DFT results

Formula	Symmetry	Functional	Remark	Result
Ra4Fe2S4I5	I4/m	r2SCAN+rVV10	One compound that might be among its lowest competing phases, Ra6Fe25S27 (structure by analogy, space group Pm-3m, with 58 atoms in its primitive cell), went uncalculated, so the energy above the hull may be too low	energy above hull 0.0 meV/atom
ZnMn3Nb2O9	P3c1	r2SCAN+U	-	energy above hull 11 meV/atom; density 5.37 g/cm³
Cs2LiGdI6	Fm-3m	r2SCAN+rVV10	-	energy above hull 1 meV/atom; cohesive energy 3.28 eV/atom; density 4.69 g/cm³; formation energy with spin-orbit coupling -1.645 eV/atom
LiTl3Se2	C2/m	r2SCAN+rVV10	-	energy above hull 35 meV/atom; cohesive energy 2.99 eV/atom; density 7.42 g/cm³; formation energy with spin-orbit coupling -0.588 eV/atom
Cs2Sn(PO4)2	P-3	DFT-r2SCAN	-	energy above hull 0.0 meV/atom; cohesive energy 4.96 eV/atom; density 4.20 g/cm³; formation energy with spin-orbit coupling -2.337 eV/atom
Cs6H5I	C2/m	r2SCAN+rVV10	-	energy above hull 49 meV/atom; cohesive energy 1.99 eV/atom; density 3.57 g/cm³; formation energy with spin-orbit coupling -0.500 eV/atom
SrCaMgSbAs	Cmc21	r2SCAN+rVV10	-	energy above hull 0.0 meV/atom; cohesive energy 3.57 eV/atom; density 4.07 g/cm³; formation energy with spin-orbit coupling -1.206 eV/atom
K2PuO3	C2/m	r2SCAN+U	-	energy above hull 0.0 meV/atom; density 5.93 g/cm³